| formula | symmetry | functional | remark | result |
|---|---|---|---|---|
| Ge₃Si₃N₈ | Pm | PET-MAD-S 1.6 (machine-learned potential) | - | volume of the conventional unit cell 158.3 Å³; number of formula units Z 1; volume per atom 11.31 Å³ |
| CuGe₁₂Si₁₆P₃ | P1 | DFT (r2SCAN) | - | volume of the conventional unit cell (Z = 1) 661.8 Å³ |
| TaSiCSn | Pmm2 | DFT-PBE | - | volume of the conventional unit cell 68.28 Å³; number of formula units Z 1 |
| Ag3Cu2NiIn2 | R3m | DFT-PBEsol | - | volume of the conventional unit cell (hexagonal axes) 373.8 Å³; number of atoms in the cell 24 |
| tungsten(III) chloride | P1 | r2SCAN+U+rVV10 | - | volume of the conventional unit cell (24 atoms) 558.0 Å³ |
| strontium lanthanum tin oxide (SrLa₂SnO₆) | R-3 | DFT (r2SCAN) | - | volume of the conventional unit cell (hexagonal axes) 470.6 Å³; number of atoms in the cell 30; volume per atom 15.69 Å³ |
| rubidium silver iodide (RbAg₂I₃) | Cmcm | SevenNet-0 (machine-learned potential) | - | volume of the conventional unit cell (24 atoms) 996.2 Å³; volume per atom 41.51 Å³ |
| InGaO2 | P63/mmc | rev-vdW-DF2 | - | volume of the conventional unit cell (8 atoms) 103.5 Å³ |
| MoRu3 | P3m1 | PET-OMAD-S (machine-learned potential) | - | volume of the conventional unit cell (16 atoms) 221.1 Å³ |
| Pb2TiSnO6 | Pmm2 | MACE-MPA-0 (machine-learned potential) | - | volume of the conventional unit cell 137.3 Å³; number of atoms in the cell 10 |
| NiSiP | F-43m | DFT (LDA) | - | volume of the conventional unit cell 159.1 Å³; number of atoms in the cell 12; volume per atom 13.26 Å³ |
| selenium(IV) oxide | Ama2 | DFT (r2SCAN) | - | volume of the conventional unit cell 177.0 Å³; number of atoms in the cell 12 |
| ZrSi₃C₄ | P-4m2 | GFN1-xTB (tight binding) | - | volume of the conventional unit cell 100.3 Å³; number of formula units Z 1 |
| Si₄Ge₃C | Pm | PET-OMAD-S (machine-learned potential) | - | volume of the conventional unit cell (8 atoms) 144.7 Å³ |
| Hf2SiGeS2 | P-4m2 | DFT (LDA) | - | volume of the conventional unit cell (6 atoms) 97.15 Å³; volume per atom 16.19 Å³ |
| iron(III) oxide | Ia-3 | DFT (r2SCAN) | doubtful | volume of the conventional unit cell (80 atoms) 844.0 Å³ |